Simulation summary

r2SCAN+U gives MnFe2O4 (space group Pm) a shear modulus of 66 GPa and a Young's modulus of 175 GPa.
r2SCAN gives Fe3Rh4Ge (space group P4/mmm) (at 8 GPa) a density of states within about 0.2 eV of the Fermi level of 0.611 states/eV per atom, a spin polarisation near the Fermi level of -62.79 % and a largest spin moment on one atom of 3.418 μB.
PET-OMat-S (machine-learned potential) predicts that Ti2Ga (space group Cmcm, orthorhombic) ([001]–[100] shear strain: +4.5%) has an energy relative to the unstrained cell of 6.673 meV/atom and a shear stress of 2.922 GPa.
PBEsol predicts that TiSiO4 (space group Cmmm, orthorhombic) ([010]–[001] shear strain: +3%) has a lowest optical phonon at the zone centre (negative if imaginary) of 90.53 cm⁻¹, a mean lattice thermal conductivity at 300 K of 24.20 W/(m K) and a mean lattice thermal conductivity at 300 K with a single isotope of each element of 24.38 W/(m K).
r2SCAN gives BaZrO3 (space group R-3c, rhombohedral) an elastic constant (C11) of 279 GPa, an elastic constant (C12) of 96.1 GPa, an elastic constant (C13) of 93.7 GPa, an elastic constant (C33) of 272 GPa, an elastic constant (C44) of 99.0 GPa and an elastic constant (C14) of -4.4 GPa.
r2SCAN+rVV10 gives La3P2Se (space group P-3m1, trigonal) a bulk modulus of 77 GPa.
r2SCAN gives Ti3RuTe6 (space group R-3) an elastic constant (C15) of 3.8 GPa.
r2SCAN gives SrHf(PO4)2 (space group C2/m, monoclinic) an elastic constant (C46) of -17.8 GPa.
r2SCAN+rVV10 predicts that TmHI2 (space group R3m, rhombohedral) has a field gradient Vzz (H) of -0.38 ×10²¹ V/m², a field gradient's asymmetry (H) of 0.00, a quadrupole coupling size (H) of 0.026 MHz and a highest NQR line (H) of 0.020 MHz.
r2SCAN gives Cr8Rh (space group I4/mmm, tetragonal) a mean Bader basin volume (Cr) of 12.6 Å³ and a mean Bader basin volume (Rh) of 18.2 Å³.
AK13 gives Sb4S3SeTe2 (space group R3m) a calculated smallest direct gap of 0.420 eV.
r2SCAN + spin-orbit coupling predicts that n-type carriers in HgAs2O6 (space group P-31m, trigonal) has a Seebeck coefficient at 900 K (doping 1e+18 per cm³) of -448 μV/K, a Seebeck coefficient at 900 K (doping 1e+19 per cm³) of -255 μV/K and a Seebeck coefficient at 900 K (doping 1e+20 per cm³) of -96 μV/K.
r2SCAN gives Ti5Co4Ir (space group P4/mmm, tetragonal) a states at the Fermi level per eV per atom of its element (Ti 3d) of 0.74, a states at the Fermi level per eV per atom of its element (Co 3d) of 0.18 and a states at the Fermi level per eV per atom of its element (Ir 5d) of 0.19.
r2SCAN+U predicts that GeVO2 (space group C2/m) has an elastic constant (C46) of -9.2 GPa.
r2SCAN predicts that TaSe4 (space group P4/mcc, tetragonal) has a percent change of axes for 1 percent of volume (a) of 0.34 and a percent change of axes for 1 percent of volume (c) of 0.32.
r2SCAN+rVV10 gives the HfB12(111)/PrMg2(111) interface a work of separation of 4.42 J/m² and a shortest distance across of 2.35 Å.